DFT results

Ta7Ru6B8 [P6/m] by DFT (r2SCAN) -> plasma frequency ω$_p$ 2.38 eV, rms Fermi velocity ⟨v_F²⟩^(1/2) 2.35 ×10⁵ m/s, resistivity–mean free path product (ρλ) 24.4 ×10⁻¹⁶ Ω m², plasma frequency along the direction where it is lowest 1.66 eV, largest principal plasma frequency 3.40 eV, ρλ along the most favorable axis 13.6 ×10⁻¹⁶ Ω m²
tantalum aluminum boride (Ta$_5$AlB$_2$) [I4/mcm] by DFT (r2SCAN) -> plasma frequency ω$_p$ 3.00 eV, rms Fermi velocity ⟨v_F²⟩^(1/2) 3.56 ×10⁵ m/s, resistivity–mean free path product (ρλ) 20.3 ×10⁻¹⁶ Ω m², plasma frequency along the direction where it is lowest 2.74 eV, largest principal plasma frequency 3.13 eV, ρλ along the most favorable axis 19.2 ×10⁻¹⁶ Ω m²
BaCaZr2O6 [Cmmm] by DFT (r2SCAN) -> shear modulus G 93.2 GPa, Young's modulus E 233 GPa, Poisson's ratio ν 0.25, mass density 5.35 g/cm^3, K 155 GPa, universal anisotropy factor A$_U$ 0.15
lithium strontium palladium fluoride (LiSrPdF$_6$) [C2] by hybrid DFT (HSE06) -> calculated bandgap 2.62 eV
ordered Sc$_{0.25}$Ga$_{0.25}$Al$_{0.5}$N [Pmm2] by DFT-PBEsol -> Debye temperature Θ$_D$ from the average sound velocity 650.0 K
titanium tungsten arsenide (TiWAs$_4$) [Cm] by DFT (r2SCAN) -> N(E$_F$) including spin-orbit coupling 0.04 per eV per atom
LiPbUS4 [Imma] by DFT (r2SCAN) -> cell volume per atom 24.4 Å³ per atom
Tl2Nb3Se6 [R32] by DFT (r2SCAN) -> intraband plasma frequency for a-axis polarisation 2.27 eV, Drude plasma frequency for E ∥ b 2.27 eV, plasma frequency for light polarized along c 0.34 eV
hexagonal Ru(0001)/tetragonal NbP(001) interface by r²SCAN+rVV10 -> shortest interfacial contact distance 2.57 Å
silver hexafluoroarsenate(V) [Fm$\bar{3}$m] by DFT (r2SCAN) -> cell volume per atom 18.1 Å³ per atom
rubidium calcium uranium chloride (RbCaUCl$_6$) [P$\bar{3}$1c] by r²SCAN+U shifted to the HSE06 gap -> long-wavelength refractive index 1.63, high-frequency dielectric constant 2.65, refractive index n (λ = 589 nm) 1.66, Δn (long-wavelength limit) 0.023, birefringence value (Δn) at λ = 589 nm 0.026, Abbe number (ν$_d$) 25
cesium lanthanum yttrium sulfide (Cs$_4$La$_3$YS$_8$) [R$\bar{3}$m] by hybrid DFT (HSE06) -> calculated band gap with SOC 3.17 eV